crystal & symmetry & case & theory & remark & interstitial helium binding energy [eV] & ΔV on adding one He atom [Å^3] \\
\hline
triclinic trisodium vanadate & P$\bar{1}$ & point defect $\mathrm{He_{i}}$ & r2SCAN & in a cell of 16 atoms & -0.18 & 32.0 \\